First-principles data

1. AgBi6S9 in C2/m: r2SCAN+rVV10 mean energy of the filled sulfur 3p states measured from the Fermi level -3.92 eV